{"formula": "Tc₂Zr", "sg": "I4/mmm", "xc": "DFT (r2SCAN)", "cell volume (6 atoms) [Å³]": 99.36, "volume per atom [Å³]": 16.56}
{"formula": "HfP₂S₆", "sg": "Fdd2", "xc": "vdW-DF3-opt2", "cell volume (72 atoms) [Å³]": 1850}
{"formula": "SnGe7", "sg": "P3m1", "xc": "DFT (PBEsol)", "cell volume (8 atoms) [Å³]": 194.6}
{"formula": "lithium hexafluorostannate", "sg": "P3̄1m", "xc": "PBE+D3(BJ)", "cell volume [Å³]": 98.47, "number of atoms in the cell": 9}
{"formula": "Ca₂F₂O", "sg": "Cmmm", "xc": "DFT (r2SCAN)", "cell volume [Å³]": 143.6, "number of formula units Z": 2}
{"formula": "F₈TlV", "sg": "Amm2", "xc": "DFT (LDA)", "cell volume [Å³]": 251.5, "number of atoms in the cell": 20}
{"formula": "Ge₈S₃Se₄Te", "sg": "R3m", "xc": "DFT (r2SCAN)", "cell volume (hexagonal axes) [Å³]": 1121, "number of atoms in the cell": 48}
{"formula": "YGe2NbO8", "sg": "I-4m2", "xc": "DFT (r2SCAN)", "cell volume [Å³]": 285.8, "number of formula units Z": 2}
{"formula": "Li₂Pb₃Pd₃", "sg": "P6₃/mcm", "xc": "DFT (r2SCAN)", "cell volume (Z = 2) [Å³]": 317.3}
{"formula": "CrInO₂", "sg": "R3̄m", "xc": "DFT (r2SCAN)", "cell volume (hexagonal axes) [Å³]": 151.9, "number of atoms in the cell": 12, "volume per atom [Å³]": 12.66}
{"formula": "LaNi₂SiZn", "sg": "I4mm", "xc": "DFT (r2SCAN)", "cell volume [Å³]": 168.5, "number of atoms in the cell": 10}
{"formula": "MgScHf", "sg": "P4/nmm", "xc": "hybrid DFT (HSE06)", "cell volume [Å³]": 139.7, "number of formula units Z": 2, "volume per atom [Å³]": 23.28}
{"formula": "Hf2NbAg", "sg": "P4/mmm", "xc": "DFT (LDA)", "cell volume (Z = 1) [Å³]": 73.62}
{"formula": "tin", "sg": "P4₃2₁2", "xc": "vdW-DF-cx", "cell volume [Å³]": 369.2, "number of atoms in the cell": 12}
{"formula": "O₁₂Ta₂Y₅", "sg": "C2/m", "xc": "DFT (r2SCAN)", "cell volume (Z = 2) [Å³]": 510.4}
{"formula": "InSr₃", "sg": "Fm3̄m", "xc": "DFT (r2SCAN)", "cell volume (Z = 4) [Å³]": 640.2}
{"formula": "As₄Zr₇", "sg": "C2/m", "xc": "DFT (r2SCAN)", "cell volume (44 atoms) [Å³]": 880.0}
{"formula": "AlGaN₃Sc", "sg": "P3m1", "xc": "PET-OMAD-S (machine-learned potential)", "cell volume [Å³]": 57.79, "number of formula units Z": 1, "volume per atom [Å³]": 9.631}
{"formula": "AsMgPd₅", "sg": "P4/mmm", "xc": "DFT (PBEsol)", "cell volume [Å³]": 108.0, "number of atoms in the cell": 7, "volume per atom [Å³]": 15.43}
{"formula": "Co₈Ge₄Li₃Zn", "sg": "I4/mmm", "xc": "DFT (PBEsol)", "cell volume [Å³]": 354.7, "number of formula units Z": 2, "volume per atom [Å³]": 11.08}
{"formula": "O₃SeZr₂", "sg": "Pmm2", "xc": "SevenNet-0+D3(BJ) (machine-learned potential)", "cell volume (12 atoms) [Å³]": 209.5, "volume per atom [Å³]": 17.46}
{"formula": "WC-type tantalum carbide", "xc": "optB88-vdW", "cell volume [Å³]": 23.14, "number of atoms in the cell": 2}
{"formula": "tetragonal SFRO", "xc": "DFT (r2SCAN)", "remark": "doubtful", "cell volume (Z = 2) [Å³]": 244.1}
{"formula": "calcium squarate", "sg": "C2/m", "xc": "DFT (r2SCAN)", "cell volume [Å³]": 238.1, "number of atoms in the cell": 18}